DFT results

Q: What does r²SCAN+D3(BJ) give for tetragonal ZrOS (P4/nmm)?
A: The unit-cell volume (Z = 2) is 81.69 Å³.

Q: What does hybrid DFT (HSE06) give for MnFe2ZnN (P4/mmm)?
A: The unit-cell volume is 59.44 Å³ and the number of atoms in the cell is 5.

Task: estimate the DFT (r2SCAN) result for V₂Nb₂C₃ (C2/m, no. 12).
Answer: unit-cell volume (14 atoms) 159.7 Å³

Task: estimate the DFT (r2SCAN) result for RuFeLaP₂ (I4̄m2, no. 119).
Answer: unit-cell volume (Z = 2) 169.9 Å³

Q: What does DFT (r2SCAN) give for NbNCl (Pmn2₁, no. 31)?
A: The unit-cell volume is 121.9 Å³ and the number of formula units Z is 2.

Task: estimate the PET-OMAD-S (machine-learned potential) result for double perovskite MoZnBa₂O₆.
Answer: unit-cell volume 526.7 Å³, number of atoms in the cell 40 and volume per atom 13.17 Å³

Task: estimate the r²SCAN+rVV10 result for Pb2WO5 (C2/m).
Answer: unit-cell volume 543.7 Å³, number of atoms in the cell 32 and volume per atom 16.99 Å³

Q: What does DFT (r2SCAN) give for RuAgO₃ (R3̄, no. 148)?
A: The unit-cell volume (hexagonal axes, Z = 6) is 380.7 Å³ and the volume per atom is 12.69 Å³.

Q: What does r²SCANh give for Ga35BN36 (P3m1)?
A: The unit-cell volume is 799.9 Å³ and the number of formula units Z is 1.

Q: What does DFT (r2SCAN) give for Ti₂N₂Se (P6₃/mmc, no. 194)?
A: The unit-cell volume is 127.8 Å³ and the number of formula units Z is 2.

Task: estimate the DFT (r2SCAN) result for SnZr₆Ag (P6̄m2, no. 187).
Answer: unit-cell volume (8 atoms) 175.0 Å³

Task: estimate the DFT (r2SCAN) result for PrPdIn (P-62m).
Answer: unit-cell volume (9 atoms) 212.2 Å³

Task: estimate the rev-vdW-DF2 result for orthorhombic GeS (Pnma, no. 62).
Answer: unit-cell volume 167.3 Å³ and number of atoms in the cell 8

Task: estimate the r²SCAN+rVV10 result for K₄Po₂Te (R3̄m, no. 166).
Answer: unit-cell volume (hexagonal axes, Z = 3) 938.7 Å³

Q: What does r²SCAN+rVV10 give for ZnTl₂GeSe₄ (I4̄2m, no. 121)?
A: The unit-cell volume is 412.6 Å³ and the number of formula units Z is 2.

Q: What does DFT (PBEsol) give for AlGa₄InN₆ (Pmm2, no. 25)?
A: The unit-cell volume (Z = 1) is 141.9 Å³.